DFT results

When Ag2SeO3 (P21/c) is calculated with HSE06, the net moment per formula unit is 0.00 μB.
We ran HSE06 on cubic Na3LaO3 (Pm-3m, no. 221) and found that its net moment per formula unit is 0.00 μB.
We ran PBEsol on cubic Co3Al (Fm-3m, no. 225) and found that its net moment per formula unit is 3.98 μB.
We ran r2SCAN+rVV10 on trigonal RbAu3S2 (P-3m1, no. 164) and found that its net moment per formula unit is 0.00 μB.
We ran r2SCAN+rVV10 on Tl2PuSe3 (C2/m) and found that its net moment per formula unit is 0.00 μB.
When Pd(AsF6)2 (P-1) is calculated with r2SCAN+rVV10, the net moment per formula unit is 0.00 μB.
We ran r2SCAN on triclinic Cs2PbS3 (P-1, no. 2) and found that its net moment per formula unit is 0.00 μB.
When orthorhombic MnFeO2(OH)2 (Fdd2, no. 43) is calculated with r2SCAN+U, the net moment per formula unit is 1.00 μB.
We ran HSE06+D3 on rhombohedral Zn2TeSe (R3m, no. 160) and found that its net moment per formula unit is 0.00 μB.
When tetragonal MnRu2Al5 (I4/mmm, no. 139) is calculated with PBEsol (remark: another spin order may be lower), the net moment per formula unit is 1.58 μB.
We ran PBEsol on hexagonal Ta3Ti2CN4 (P-6m2, no. 187) and found that its net moment per formula unit is 0.38 μB.
We ran r2SCAN+rVV10 on monoclinic TiW2NiB3 (C2/m, no. 12) and found that its net moment per formula unit is 0.00 μB.
We ran r2SCAN on orthorhombic Y6Se11 (C222, no. 21) and found that its net moment per formula unit is 0.00 μB.
We ran r2SCAN on 4H-GaSb (P63mc, no. 186) and found that its net moment per formula unit is 0.00 μB.
We ran WC on tetragonal Mn3Cu3ZnAl5 (P4mm, no. 99) (remark: another spin order may be lower) and found that its net moment per formula unit is 6.31 μB.
We ran r2SCAN on monoclinic RbBaYSe3 (C2/m, no. 12) and found that its net moment per formula unit is 0.00 μB.
When orthorhombic MgMn5Ir2 (Amm2, no. 38) is calculated with LAK (remark: another spin order may be lower), the net moment per formula unit is 19.68 μB.
We ran r2SCAN on YPt2B2C (I4/mmm) and found that its net moment per formula unit is 0.00 μB.
We ran r2SCAN on orthorhombic Co3IrAl3Ga (Pmmm, no. 47) (remark: another spin order may be lower) and found that its net moment per formula unit is 0.77 μB.
We ran r2SCAN on orthorhombic YAs5O14 (Pnma, no. 62) and found that its net moment per formula unit is 0.00 μB.
We ran r2SCAN on orthorhombic ZrTi4N6 (Cmcm, no. 63) and found that its net moment per formula unit is 0.00 μB.
When La2NiS4 (Fmmm) is calculated with HSE06, the net moment per formula unit is 0.00 μB.
When KFe2As2 (I4/mmm) is calculated with AM05 (remark: other calculations of this phase find no net moment), the net moment per formula unit is 1.46 μB.
When V2GaAl5 (P4/mmm) is calculated with r2SCAN, the net moment per formula unit is 0.00 μB.
We ran r2SCAN on monoclinic Fe5As2Te2 (C2/m, no. 12) and found that its net moment per formula unit is 13.64 μB.
When NaLaFeH6 (F-43m) is calculated with r2SCAN, the net moment per formula unit is 0.00 μB.
We ran r2SCAN on AlPO4 (P2/c) and found that its net moment per formula unit is 0.00 μB.
When gamma-LiV2O5 is calculated with r2SCAN+U, the net moment per formula unit is 0.00 μB.
When ZrMnPt2 (Pmmm) is calculated with PBEsol (remark: not the ground state), the net moment per formula unit is 0.00 μB.
When monoclinic Li2CuO2(O2) (P2/m, no. 10) is calculated with PBE, the net moment per formula unit is 0.02 μB.
We ran r2SCAN+U on orthorhombic PtAu2CrO6 (Cmcm, no. 63) and found that its net moment per formula unit is 0.00 μB.
When tetragonal Fe3Ag2Au3 (P4/mmm, no. 123) is calculated with r2SCAN (remark: the magnetic order is undecided), the net moment per formula unit is 0.00 μB.